According to r2SCAN meta-GGA, Mn2Ni3Pd3 (Pmmm) has a cell volume (Z = 1) of 104.9 Å³.
According to CHGNet 0.3.0 (machine-learned potential), alpha-quartz SiO2 (P3121) has a cell volume (Z = 3) of 124.4 Å³ and a volume per atom of 13.82 Å³.
According to r2SCAN meta-GGA, ScNiC (P42/mmc) has a cell volume (6 atoms) of 77.82 Å³.
According to DFT-LDA, CsCl-type SiRu has a cell volume of 24.32 Å³, a number of formula units Z of 1 and a volume per atom of 12.16 Å³.
According to r2SCAN+U, MnFeF8 (C2/m) has a cell volume (20 atoms) of 240.8 Å³ and a volume per atom of 12.04 Å³.
According to optB88-vdW, W2Mo (I4/mmm) has a cell volume of 95.75 Å³ and a number of formula units Z of 2.
According to r2SCAN meta-GGA, Zn2V2O7 (P-1) has a cell volume (Z = 2) of 271.5 Å³ and a volume per atom of 12.34 Å³.
At the r2SCAN meta-GGA level, Ce2PuN2Se2 (C2/m) shows a cell volume (Z = 2) of 303.9 Å³.
According to r2SCAN meta-GGA, ScMoSi (P-62m) has a cell volume (Z = 3) of 151.4 Å³.
At the r2SCAN meta-GGA level, Eu2PdH4 (Pnma) shows a cell volume (Z = 4) of 380.2 Å³.
At the DFT-LDA level, ScAuZnIn (F-43m) shows a cell volume of 279.7 Å³, a number of atoms in the cell of 16 and a volume per atom of 17.48 Å³.
According to r2SCAN+rVV10, Sr3Pt4Sb4 (Immm) has a cell volume of 551.5 Å³ and a number of formula units Z of 2.
According to WC, zinc blende CdO has a cell volume of 129.2 Å³ and a number of atoms in the cell of 8.
At the DFT (PBEsol) level, Ti3NiCu8 (P-3m1) shows a cell volume (12 atoms) of 148.8 Å³ and a volume per atom of 12.40 Å³.
According to DFT (PBEsol), ScInGa2Se6 (Imm2) has a cell volume (Z = 4) of 984.1 Å³ and a volume per atom of 24.60 Å³.
According to r2SCAN+rVV10, GaSCl (Pnma) has a cell volume (Z = 4) of 288.4 Å³ and a volume per atom of 24.03 Å³.
According to r2SCAN+rVV10, AgAl3S5 (P21) has a cell volume (Z = 2) of 379.4 Å³.
At the PBE+D3(BJ) level, HfSn4S8Se2 (P3m1) shows a cell volume of 344.4 Å³ and a number of atoms in the cell of 15.
According to r2SCAN meta-GGA, CrB (Cmcm) has a cell volume (Z = 4) of 66.16 Å³.
According to r2SCAN+rVV10, theta-Al2Cu (I4/mcm) has a cell volume of 171.8 Å³ and a number of formula units Z of 4.
At the DFT (PBEsol) level, Ni3AlC (Pm-3m) shows a cell volume (5 atoms) of 51.88 Å³.
According to r2SCAN meta-GGA, Co2Ni2Pt (C2/m) has a cell volume of 117.4 Å³ and a number of atoms in the cell of 10.
According to DFT (PBEsol), TaNb (Pm-3m) has a cell volume of 35.16 Å³ and a number of formula units Z of 1.
At the r2SCAN meta-GGA level, Cs2MgMn2Te4 (P42/nnm) shows a cell volume (18 atoms) of 657.9 Å³ and a volume per atom of 36.55 Å³.